Crystal  Space group  Method  Result
Ba2Bi2O5  P21/c  r2SCAN  unit-cell volume (18 atoms) 339.0 Å³
GeSi$_5$C$_6$  P3m1  PBEsol  unit-cell volume (Z = 1) 127.1 Å³
MgIn$_2$Se$_4$ (magnesium indium selenide)  I$\bar{4}$  PBEsol0  volume of the conventional unit cell (14 atoms) 387.7 Å³; volume per atom 27.69 Å³
ordered Sn$_{0.5}$Ge$_{0.25}$Si$_{0.25}$  Pmm2  r2SCAN  volume of the unit cell 111.4 Å³; number of atoms in the cell 4